Simulation summary

crystal	symmetry	theory	EPC constant λ	share of the total EPC constant due to the three lowest-frequency phonon branches [%]	superconducting T_c [K]	anisotropic T_c [K]	electronic specific heat coefficient γ including electron-phonon enhancement [mJ/(K² mol of formula units)]	spin-summed Fermi-level DOS [per eV per atom]
TiNbCu4	Immm	r2SCAN	0.34	16	0.00	0.24	7.8	0.41